crystal  symmetry  functional  result  experiment
PrAsO<sub>3</sub>  P2<sub>1</sub>/c, No. 14  r2SCAN+rVV10  theoretical density 6.21 g/cm³; decomposition energy ΔE<sub>d</sub> (compound minus competing phases) 55 meV atom⁻¹  -
CoRuO4  I41md  r2SCAN+U  theoretical density 6.49 g/cm³; decomposition energy ΔE<sub>d</sub> (compound minus competing phases) 37 meV atom⁻¹; Fermi-level density of states 0.40 per eV per atom  -
ReO2  Pbcn  r2SCAN  theoretical density 11.60 g/cm³; decomposition energy ΔE<sub>d</sub> (compound minus competing phases) -76 meV atom⁻¹; energy of cohesion 5.98 eV per atom  density = 11.4 g/cm³ (orthorhombic, high-temperature form)
Hg<sub>2</sub>At<sub>3</sub>Br  Cm, No. 8  r2SCAN+D3(BJ)  theoretical density 7.651 g/cm³; average nearest-neighbor distance 2.669 angstrom; unit-cell edge length a 28.48 angstrom; unit-cell edge length b 4.688 angstrom; cell length c 7.481 angstrom; lattice angle β of the conventional cell 105.1 °  -